DFT results

BaCrSb2 in I4/mmm
functional: PET-OMat-S (machine-learned potential)
remark: not the ground state
cell volume: 498.9 Å³
number of atoms in the cell: 16

YHfCu2 in P4/mmm
functional: r2SCAN
cell volume (4 atoms): 74.88 Å³

AuInSeTe in P3m1
functional: SevenNet-l3i5 (machine-learned potential)
cell volume: 127.2 Å³
number of atoms in the cell: 4
volume per atom: 31.79 Å³

Mg5Ni in P4/mmm
functional: EAM (force field)
remark: doubtful: it relaxed to a cell whose proportions differ from the given one's by over 8%
cell volume (6 atoms): 124.5 Å³

Na2TiN2 in I-42d
functional: HSE06
cell volume: 276.6 Å³
number of atoms in the cell: 20

WP (tungsten phosphide) in P-6m2
functional: PBEsol
cell volume: 28.56 Å³
number of atoms in the cell: 2

SnPt2Se6 in R-3
functional: rVV10
remark: doubtful: it relaxed to a cell whose proportions differ from the given one's by over 8%
cell volume (hexagonal axes, 27 atoms): 635.5 Å³

Rb2Te2 in P-62m
functional: r2SCAN+rVV10
cell volume: 559.6 Å³
number of formula units Z: 3

MnNi2InN in P4/mmm
functional: r2SCAN
remark: doubtful
cell volume: 60.12 Å³
number of formula units Z: 1

NaMn3Ti4O12 in Im-3
functional: r2SCAN
cell volume (Z = 2): 412.0 Å³

Pt5Ga3 in Cmmm
functional: r2SCAN
cell volume (16 atoms): 238.1 Å³

Cu2VS2 in P-3m1
functional: r2SCAN+rVV10
cell volume (Z = 1): 73.70 Å³

KGaGeS4 in I-4
functional: r2SCAN
cell volume: 363.0 Å³
number of atoms in the cell: 14

alpha-silicon nitride
functional: PET-OMAD-S (machine-learned potential)
cell volume (28 atoms): 295.1 Å³
volume per atom: 10.54 Å³

Fe5Ir3 in Cmmm
functional: r2SCAN
cell volume: 211.2 Å³
number of atoms in the cell: 16

La4O4TeS in Cmmm
functional: r2SCAN
cell volume (20 atoms): 424.9 Å³

Bi4Sb3Te in P-3m1
functional: r2SCAN+rVV10
cell volume (Z = 6): 1612 Å³
volume per atom: 33.59 Å³

Ba2CaPbNb4O12 in I4/mmm
functional: PBEsol
cell volume (40 atoms): 528.2 Å³

TiWV2Ge8 in C222
functional: PBE
cell volume (24 atoms): 370.5 Å³
volume per atom: 15.44 Å³

alpha-GeSe in Pnma
functional: HSE06+D3
cell volume: 185.9 Å³
number of atoms in the cell: 8

MoTiCN in Pm
functional: r2SCAN
cell volume: 80.62 Å³
number of formula units Z: 2

B2NAs in I-42d
functional: PET-MAD-S 1.6 (machine-learned potential)
cell volume: 149.3 Å³
number of formula units Z: 4

Fe9Pd3N2 in P-3m1
functional: r2SCAN
cell volume: 165.2 Å³
number of formula units Z: 1

Mg2ZnO3 in P2_1/m
functional: rev-vdW-DF2
remark: doubtful: it relaxed to a cell whose proportions differ from the given one's by over 8%
cell volume: 135.7 Å³
number of atoms in the cell: 12
volume per atom: 11.31 Å³